Simulation summary

According to r2SCAN meta-GGA, a neutral Bi self-interstitial (Bi_i) in Mg2RhBiO6 (magnesium rhodium bismuth oxide) (space group R3) (40-atom cell) has a largest shift of a host atom of 2.039 Å.